chalcopyrite BeSiAs₂
functional: MPB, on r2SCAN with the gap of HSE06
smallest distance between the centers of two waveguides for 1550 nm light: 1173 nm

Cu₂MgSiTe₄ (I4̄2m)
functional: MPB, on r2SCAN with the gap of HSE06
smallest distance between the centers of two waveguides for 1550 nm light: 1242 nm